DFT results

At the r²SCAN level, Tb3FeAlS7 (P63, No. 173) shows a maximum atomic-sphere spin moment excluding 4f moments of 3.33 Bohr magnetons, an avg. spin splitting (VBM − 1 eV to VBM) of 0.018 eV and a mean spin-splitting energy over the first 1 eV of the unoccupied bands of 0.008 eV.
At the r2SCAN+U level, HoCrO3 (Pnma) shows a maximum atomic-sphere spin moment excluding 4f moments of 2.37 Bohr magnetons, an avg. spin splitting (VBM − 1 eV to VBM) of 0.021 eV, a mean spin-splitting energy over the first 1 eV of the unoccupied bands of 0.014 eV and an E(best non-AM order) − E(best AM order) of 2.7 meV per magnetic atom.